Computed values

Zn2SiAs3 in Imm2
functional: r2SCAN
R at λ = 450 nm: 34 %
R at λ = 550 nm: 30 %
R at λ = 633 nm: 39 %
R at λ = 650 nm: 40 %

LaRhZnIn3 in Pmma, orthorhombic
functional: r2SCAN
R at λ = 450 nm: 51 %
R at λ = 550 nm: 60 %
R at λ = 633 nm: 60 %
R at λ = 650 nm: 59 %

Sc3ZrP3 in P213
functional: r2SCAN
R at λ = 450 nm: 35 %
R at λ = 550 nm: 40 %
R at λ = 633 nm: 48 %
R at λ = 650 nm: 49 %

Ta3H2 in C2/m
functional: r2SCAN
R at λ = 450 nm: 51 %
R at λ = 550 nm: 52 %
R at λ = 633 nm: 53 %
R at λ = 650 nm: 53 %

Mg6Rh5Pd in Cmmm, orthorhombic
functional: r2SCAN
R at λ = 450 nm: 53 %
R at λ = 550 nm: 58 %
R at λ = 633 nm: 58 %
R at λ = 650 nm: 58 %

La2Ga2Ge in C2/m, monoclinic
functional: r2SCAN
R at λ = 450 nm: 47 %
R at λ = 550 nm: 47 %
R at λ = 633 nm: 49 %
R at λ = 650 nm: 50 %

V4Al41 in F-43m
functional: r2SCAN
R at λ = 450 nm: 73 %
R at λ = 550 nm: 69 %
R at λ = 633 nm: 70 %
R at λ = 650 nm: 70 %

La3Ni2P2N3 in I4/mmm, tetragonal
functional: r2SCAN
R at λ = 450 nm: 32 %
R at λ = 550 nm: 30 %
R at λ = 633 nm: 30 %
R at λ = 650 nm: 28 %

NiRhO2 in R-3m, rhombohedral
functional: r2SCAN+U
R at λ = 450 nm: 36 %
R at λ = 550 nm: 56 %
R at λ = 633 nm: 67 %
R at λ = 650 nm: 69 %

MnNi3 in P63/mmc, hexagonal
functional: r2SCAN
R at λ = 450 nm: 57 %
R at λ = 550 nm: 59 %
R at λ = 633 nm: 59 %
R at λ = 650 nm: 59 %

La3Ni4Zn7 in C2/m, monoclinic
functional: r2SCAN
R at λ = 450 nm: 58 %
R at λ = 550 nm: 59 %
R at λ = 633 nm: 62 %
R at λ = 650 nm: 62 %

MgAg7In2Sn2 in I4/mmm, tetragonal
functional: r2SCAN
R at λ = 450 nm: 78 %
R at λ = 550 nm: 77 %
R at λ = 633 nm: 81 %
R at λ = 650 nm: 81 %

RbAg4Cl7 in Immm
functional: r2SCAN+rVV10
R at λ = 450 nm: 2 %
R at λ = 550 nm: 3 %
R at λ = 633 nm: 18 %
R at λ = 650 nm: 22 %

Ti5ZnBi3 in P63/mcm, hexagonal
functional: r2SCAN
R at λ = 450 nm: 41 %
R at λ = 550 nm: 48 %
R at λ = 633 nm: 49 %
R at λ = 650 nm: 49 %

V2IrAl in F-43m, cubic
functional: r2SCAN
R at λ = 450 nm: 60 %
R at λ = 550 nm: 55 %
R at λ = 633 nm: 51 %
R at λ = 650 nm: 51 %

Ba2CuAu2 in C2/m, monoclinic
functional: r2SCAN
R at λ = 450 nm: 42 %
R at λ = 550 nm: 50 %
R at λ = 633 nm: 55 %
R at λ = 650 nm: 56 %